When indium selenide (In$_{2}$Se$_{5}$) [Cc] is calculated with r2SCAN+rVV10, the single-crystal elastic constant C11 is 55.1 GPa, the single-crystal elastic constant C12 is 12.6 GPa, the single-crystal elastic constant C13 is 10.7 GPa, the single-crystal elastic constant C22 is 37.2 GPa, the single-crystal elastic constant C23 is 13.2 GPa and the single-crystal elastic constant C33 is 30.6 GPa.